{"formula": "orthorhombic PbAu2PSb", "sg": "Amm2", "xc": "PBE", "unit cell volume (Z = 4) [Å³]": 532.6}
{"formula": "tetragonal RuSrP", "sg": "P4/nmm", "xc": "r2SCAN+rVV10", "unit cell volume [Å³]": 144.2, "number of atoms in the cell": 6}
{"formula": "In2Al6As7Sb", "sg": "P3m1", "xc": "GFN1-xTB (tight binding)", "unit cell volume [Å³]": 373.2, "number of formula units Z": 1}
{"formula": "trigonal P3Se2S", "sg": "P-3m1", "xc": "LDA", "unit cell volume (6 atoms) [Å³]": 106.8}
{"formula": "hexagonal Bi3Sr3Ba2", "sg": "P6_3/mcm", "xc": "r2SCAN+rVV10", "unit cell volume (Z = 2) [Å³]": 652.8}
{"formula": "orthorhombic Ga5AlCu4Sc2", "sg": "Cmmm", "xc": "r2SCAN", "unit cell volume [Å³]": 367.9, "number of atoms in the cell": 24, "volume per atom [Å³]": 15.33}
{"formula": "Al4SiC2", "sg": "R-3m", "xc": "r2SCAN", "unit cell volume (hexagonal axes) [Å³]": 295.9, "number of formula units Z": 3}
{"formula": "tetragonal Mg2NaRb2H7", "sg": "I4/mmm", "xc": "r2SCAN", "unit cell volume (24 atoms) [Å³]": 352.8}
{"formula": "Ca2Ir3O8", "sg": "R-3m", "xc": "r2SCAN", "unit cell volume (hexagonal axes, 39 atoms) [Å³]": 508.2}
{"formula": "tetragonal HgF2", "sg": "P4_2/mnm", "xc": "PET-OMat-S+D3(BJ) (machine-learned potential)", "unit cell volume [Å³]": 103.6, "number of atoms in the cell": 6}
{"formula": "La2CoZrO6", "sg": "P4/mmm", "xc": "PBEsol", "unit cell volume (Z = 1) [Å³]": 125.4}
{"formula": "rhombohedral InAlGa2O6", "sg": "R3", "xc": "PBE+D3", "unit cell volume (hexagonal axes) [Å³]": 311.4, "number of atoms in the cell": 30}